{"formula": "Zr4RuPt3Si4", "sg": "Pm", "xc": "SevenNet-l3i5 (machine-learned potential)", "unit cell volume (12 atoms) [Å³]": 198.9, "volume per atom [Å³]": 16.57}